DFT results

## Au2InSb [No. 187]
r²SCAN results
Au 5d partial density of states at the Fermi level per eV per Au atom: 0.096
In 5s partial density of states at the Fermi level per eV per In atom: 0.19
In 5p partial density of states at the Fermi level per eV per In atom: 0.22
Sb 5s partial density of states at the Fermi level per eV per Sb atom: 0.039
Sb 5p partial density of states at the Fermi level per eV per Sb atom: 0.51

## La3Y2Bi3 [No. 193]
r²SCAN+rVV10 results
maximum spin moment within an atomic sphere: 0.36 μ_B

## CaLa2InN [P4/mmm]
r²SCAN+rVV10 results
unsigned quadrupole coupling constant (QCC) of La: 121 MHz
La NQR frequency ν_NQR (highest line): 26.0 MHz
main component V_zz of the EFG tensor at In: 0.97 ×10²¹ V/m²
In-site field-gradient asymmetry parameter: 0.00
unsigned quadrupole coupling constant (QCC) of In: 18.1 MHz
In NQR frequency ν_NQR (highest line): 3.02 MHz

## CsK2B4PO10 [P-1]
r²SCAN shifted to the HSE06 gap results
static index of refraction (electronic only): 1.55
ion-clamped dielectric constant: 2.42
n(589 nm): 1.57
long-wavelength refractive-index anisotropy: 0.038
birefringence (λ = 589 nm): 0.039
ν_d: 80

## Ag2Au7Ga2 [Immm]
r²SCAN results
L* (CIELAB colour): 89
CIE 1976 a* coordinate: 0.00
CIELAB b*: 10
C* value in CIELAB color space: 10

## CaCdP2O7 [No. 2]
r²SCAN results
formation energy relative to the convex hull: 0.0 meV atom⁻¹
cohesion energy: 5.29 eV atom⁻¹
ρ: 4.05 g/cm3

## Ni2RuTaO6 [No. 146]
LAK results
remark: doubtful: it includes the strain energy of another functional's geometry
formation enthalpy: -1.93 eV atom⁻¹

## HfZrN2 [No. 187], (11-20) slab, 7.9 Å thick layer
GGA-PBEsol results
density of states within about 0.2 eV of the Fermi energy: 0.544 states/eV per atom

## YFe2B2 [No. 2]
r²SCAN results
ω_p: 1.66 eV
Fermi velocity v_F (rms): 1.65 ×10⁵ m/s
ρ_0λ product: 31.4 ×10⁻¹⁶ Ω m²
smallest intraband plasma frequency: 1.43 eV
maximum plasma energy ħω_p: 1.84 eV
product of resistivity and electron mean free path along the most favourable axis: 26.0 ×10⁻¹⁶ Ω m²

## BaAg2MnV2O8 [No. 147]
r²SCAN+U results
per-atom electron population of the occupied V(3d) states: 3.0
vanadium 3d band centre (filled states only, valence band top at zero): -4.32 eV
per-atom electron population of the occupied O(2p) states: 5.0
oxygen 2p band centre (filled states only, valence band top at zero): -3.52 eV

## NaNd(SO4)2 [No. 2], T = 300 K
r²SCAN results
κ_L ∥ a (within one 100 nm grain): 1.5 W/m·K
lattice contribution to the thermal conductivity along b within one grain of size 100 nm: 1.3 W/m·K
lattice thermal conductivity κ_L of an individual 100 nm crystallite along the c axis: 1.2 W/m·K

## ZnGaAsS [No. 160]
HSE results
formation enthalpy: -0.68 eV atom⁻¹